DFT results

At the r2SCAN meta-GGA level, CaIrGe3 [I4mm] shows an absorption cross section per unit volume of a small sphere in water from 400 to 700 nm of 16 μm²/μm³ and an absorption cross section per unit volume of a small sphere in water from 700 to 1350 nm of 4.1 μm²/μm³.
At the r2SCAN meta-GGA level, Ga3PSe3 [Pmn2_1] shows a DOS-weighted average of E − E_VBM over occupied Se 4p states of -3.11 eV.